Computed values

SnTaO3 (space group C2, no. 5) by r²SCAN -> C46 -0.2 GPa
Dy2Rh3Si5 (space group C2/c, no. 15) by r²SCAN -> C11 247 GPa, C12 143 GPa, C13 104 GPa, C22 252 GPa, C23 107 GPa, C33 238 GPa
NaYP2S6 (space group P-1, no. 2) by r²SCAN -> C24 -4.6 GPa, C25 1.6 GPa, C26 -2.9 GPa, C34 -9.3 GPa, C35 2.3 GPa, C36 2.4 GPa
ScGa (space group Cmmm, no. 65) by r²SCAN -> C11 137 GPa, C12 70.2 GPa, C13 49.9 GPa, C22 118 GPa, C23 71.8 GPa, C33 124 GPa
CuPdF4 (space group P2_1/c, no. 14) by r²SCAN -> C46 -8.6 GPa
VCr2Ga (space group Ama2, no. 40) by r²SCAN -> C11 224 GPa, C12 49.2 GPa, C13 42.0 GPa, C22 208 GPa, C23 50.1 GPa, C33 219 GPa
Mg2CoGe2 (space group C2/m, no. 12) by r²SCAN -> C46 3.0 GPa
Nd6Mg23C (space group Fm-3m, no. 225) by r²SCAN -> C11 63.8 GPa, C12 31.9 GPa, C44 36.1 GPa